First-principles data

DFT (PBE) gives Ta9Re4Co (space group P63/mmc) a volume of the conventional unit cell (28 atoms) of 484.7 Å³ and a volume per atom of 17.31 Å³.

HSE06+D3 gives the zinc aluminum tin arsenide ZnAl2SnAs4 (space group No. 121) a volume of the conventional unit cell (16 atoms) of 371.2 Å³.

DFT (r2SCAN) gives the niobium ruthenium boride Nb2Ru6B (space group No. 225) a volume of the conventional unit cell of 493.4 Å³ and a number of atoms in the cell of 36.

DFT (r2SCAN) gives Ge1 N1 Ti6 (space group No. 166) a volume of the conventional unit cell (hexagonal axes, Z = 3) of 364.8 Å³.

DFT (r2SCAN) predicts that the hafnium carbide Hf3C2 (space group No. 194) (remark: doubtful) has a volume of the conventional unit cell of 150.7 Å³ and a number of atoms in the cell of 10.

rev-vdW-DF2 gives Cl2 S1 Sr2 (space group No. 166) a volume of the conventional unit cell (hexagonal axes) of 445.3 Å³, a number of formula units Z of 3 and a volume per atom of 29.68 Å³.

DFT (r2SCAN) predicts that rock-salt SrO (space group Fm-3m) has a volume of the conventional unit cell (Z = 4) of 138.1 Å³.

DFT-LDA gives MgCu2-type CaAl2 a volume of the conventional unit cell (24 atoms) of 485.8 Å³ and a volume per atom of 20.24 Å³.

DFT (PBE) gives ordered Zr0.5Hf0.5O2 (space group No. 65) a volume of the conventional unit cell of 154.7 Å³, a number of atoms in the cell of 12 and a volume per atom of 12.89 Å³.

DFT (r2SCAN) predicts that the molybdenum iridium silicide MoIr2Si3 (space group No. 26) has a volume of the conventional unit cell of 173.5 Å³ and a number of atoms in the cell of 12.

DFT (PBEsol) gives the magnesium aluminum selenide Mg3Al2Se6 (space group No. 146) a volume of the conventional unit cell (hexagonal axes) of 860.0 Å³ and a number of formula units Z of 3.

DFT (r2SCAN) predicts that VGa (space group I41/amd) has a volume of the conventional unit cell (8 atoms) of 110.8 Å³.

DFT (r2SCAN) gives ordered Sc0.25Ga0.25Al0.5N (space group No. 8) a volume of the conventional unit cell (16 atoms) of 186.4 Å³.

EAM (force field) predicts that Ag3Al5 (space group P2/m) (remark: doubtful: it relaxed to a cell whose proportions differ from the given one's by over 8%) has a volume of the conventional unit cell (Z = 1) of 133.3 Å³.

hybrid DFT (HSE06) predicts that the indium gallium telluride InGaTe (space group No. 156) has a volume of the conventional unit cell (3 atoms) of 85.08 Å³.

hybrid DFT (HSE06) gives Au8Zn2Ga (space group C2/m) a volume of the conventional unit cell (Z = 2) of 370.7 Å³ and a volume per atom of 16.85 Å³.

DFT (r2SCAN) predicts that the Co-Cu-Sn compound Co3Cu3Sn2 (space group No. 6) (remark: doubtful: the cell isn't fully relaxed) has a volume of the conventional unit cell (8 atoms) of 106.6 Å³ and a volume per atom of 13.32 Å³.

DFT (r2SCAN) gives the manganese nickel hydride MnNi3H (space group No. 221) a volume of the conventional unit cell of 47.00 Å³ and a number of formula units Z of 1.

PET-OMAD-S (machine-learned potential) gives the Mg-Ni-Sc compound MgNi3Sc4 (space group No. 229) a volume of the conventional unit cell of 265.4 Å³ and a number of atoms in the cell of 16.

DFT (r2SCAN) predicts that Hf2RhAu3 (space group P4mm) has a volume of the conventional unit cell (Z = 1) of 106.6 Å³.

DFT (PBEsol) predicts that MnFe2Co3 (space group Cmmm) has a volume of the conventional unit cell of 130.7 Å³ and a number of formula units Z of 2.

DFT (r2SCAN) predicts that FeAsSe (space group P2/m) has a volume of the conventional unit cell (6 atoms) of 97.14 Å³.

PET-OMAD-S+D3(BJ) (machine-learned potential) gives cubic perovskite KTO a volume of the conventional unit cell (5 atoms) of 62.31 Å³.

OFR2 predicts that C2 Hf4 N3 V1 (space group No. 107) has a volume of the conventional unit cell (Z = 2) of 224.4 Å³.